{"compound": "lithium yttrium bromide (Li3YBr6)", "space_group": "C2", "method": "HSE06 hybrid DFT", "calculated E_g (direct) [eV]": 5.40}